{"formula": "Sr3PbF8", "sg": "I4/mmm", "xc": "r2SCAN", "nearest neighbours (Sr–F) [Å]": 2.51, "nearest neighbours (Pb–F) [Å]": 2.55}
{"formula": "LaSi", "sg": "Cmcm", "xc": "r2SCAN", "nearest neighbours (Si–Si) [Å]": 2.48, "nearest neighbours (La–Si) [Å]": 3.15}
{"formula": "Y6BiO12", "sg": "R-3", "xc": "r2SCAN", "nearest neighbours (Bi–O) [Å]": 2.10, "nearest neighbours (Y–O) [Å]": 2.24}
{"formula": "Ho2Ni2Al", "sg": "Immm", "xc": "r2SCAN", "nearest neighbours (Ni–Ni) [Å]": 2.49, "nearest neighbours (Ni–Al) [Å]": 2.51, "nearest neighbours (Ho–Ni) [Å]": 2.83}
{"formula": "La2CuAlS5", "sg": "Cmc21", "xc": "r2SCAN", "nearest neighbours (Cu–S) [Å]": 2.22, "nearest neighbours (Al–S) [Å]": 2.30, "nearest neighbours (La–S) [Å]": 2.93}
{"formula": "C12H8AgN3O5", "sg": "P-1", "xc": "r2SCAN+rVV10", "nearest neighbours (N–H) [Å]": 1.01, "nearest neighbours (C–H) [Å]": 1.08, "nearest neighbours (C–O) [Å]": 1.24, "nearest neighbours (O–N) [Å]": 1.25, "nearest neighbours (C–N) [Å]": 1.33, "nearest neighbours (Ag–N) [Å]": 2.25}
{"formula": "NH4CsBr2", "sg": "I41/amd", "xc": "r2SCAN", "nearest neighbours (N–H) [Å]": 1.02, "nearest neighbours (H–Br) [Å]": 2.72, "nearest neighbours (Cs–Br) [Å]": 3.54}
{"formula": "Fe5Ir7", "sg": "Cmmm", "xc": "r2SCAN", "nearest neighbours (Fe–Ir) [Å]": 2.56, "nearest neighbours (Fe–Fe) [Å]": 2.64}
{"formula": "FeRuP2", "sg": "Pmc21", "xc": "r2SCAN", "nearest neighbours (Fe–P) [Å]": 2.22, "nearest neighbours (Ru–P) [Å]": 2.29}
{"formula": "Pd2AgSn", "sg": "Fm-3m", "xc": "r2SCAN", "nearest neighbours (Pd–Ag) [Å]": 2.79, "nearest neighbours (Pd–Sn) [Å]": 2.79}
{"formula": "YNi4Rh", "sg": "F-43m", "xc": "r2SCAN", "nearest neighbours (Ni–Ni) [Å]": 2.39, "nearest neighbours (Ni–Rh) [Å]": 2.84, "nearest neighbours (Y–Ni) [Å]": 2.84}
{"formula": "PdS2", "sg": "Pnnm", "xc": "r2SCAN", "nearest neighbours (S–S) [Å]": 2.03, "nearest neighbours (Pd–S) [Å]": 2.43}
{"formula": "SrPt4ZnSb", "sg": "R-3", "xc": "r2SCAN", "nearest neighbours (Pt–Sb) [Å]": 2.52, "nearest neighbours (Pt–Zn) [Å]": 2.62, "nearest neighbours (Sr–Zn) [Å]": 3.15, "nearest neighbours (Sr–Pt) [Å]": 3.21}
{"formula": "Sc3NiPd2Ga3", "sg": "P-62m", "xc": "r2SCAN", "nearest neighbours (Ni–Ga) [Å]": 2.48, "nearest neighbours (Pd–Ga) [Å]": 2.71, "nearest neighbours (Sc–Pd) [Å]": 2.76}
{"formula": "LiYBe2H8", "sg": "P-3m1", "xc": "r2SCAN", "nearest neighbours (Be–H) [Å]": 1.40, "nearest neighbours (Li–H) [Å]": 1.89, "nearest neighbours (Y–H) [Å]": 2.19}
{"formula": "Al2BiSb", "sg": "I-42d", "xc": "r2SCAN+rVV10", "nearest neighbours (Al–Sb) [Å]": 2.67, "nearest neighbours (Al–Bi) [Å]": 2.74}
{"formula": "PuO2(SeO3)", "sg": "P21/m", "xc": "r2SCAN+rVV10", "nearest neighbours (Se–O) [Å]": 1.71, "nearest neighbours (Pu–O) [Å]": 1.74}
{"formula": "Cs5PaO6", "sg": "C2/m", "xc": "r2SCAN+rVV10", "nearest neighbours (Pa–O) [Å]": 2.12, "nearest neighbours (Cs–O) [Å]": 2.93}
{"formula": "ordered Cu3Ga0.5Al0.5", "sg": "P-6m2", "xc": "r2SCAN", "nearest neighbours (Cu–Cu) [Å]": 2.56, "nearest neighbours (Cu–Al) [Å]": 2.58, "nearest neighbours (Cu–Ga) [Å]": 2.58}
{"formula": "RbAgNpBr6", "sg": "P-31c", "xc": "r2SCAN+U", "nearest neighbours (Np–Br) [Å]": 2.78, "nearest neighbours (Ag–Br) [Å]": 2.89, "nearest neighbours (Rb–Br) [Å]": 3.44}
{"formula": "Fr2Ag2HfSe4", "sg": "C222", "xc": "r2SCAN+rVV10", "nearest neighbours (Hf–Se) [Å]": 2.53, "nearest neighbours (Ag–Se) [Å]": 2.68, "nearest neighbours (Fr–Se) [Å]": 3.72}
{"formula": "Sc8CS3", "sg": "R-3m", "xc": "r2SCAN", "nearest neighbours (Sc–C) [Å]": 2.29, "nearest neighbours (Sc–S) [Å]": 2.50}
{"formula": "Li8PuO6", "sg": "R-3", "xc": "r2SCAN+U", "nearest neighbours (Li–O) [Å]": 1.88, "nearest neighbours (Pu–O) [Å]": 2.24}
{"formula": "NiMn5S8", "sg": "F-43m", "xc": "r2SCAN", "nearest neighbours (Ni–S) [Å]": 2.24, "nearest neighbours (Mn–S) [Å]": 2.32}